r2SCAN with the coupling to phonons predicts that ScTi3N4 in #166 (spin-orbit: if heavy) has a Sommerfeld coefficient γ (r2SCAN, SOC-corrected where applicable) of 10.13 mJ/(mol K²).